Within DFT-r2SCAN, cubic Ni3Al4 in Ia-3d is found to have a shear modulus of 101 GPa, an E-modulus of 248 GPa, a transverse contraction ratio of 0.23, a theoretical density of 5.21 g/cm3, a hydrostatic bulk modulus of 154 GPa and an A^U of 0.02.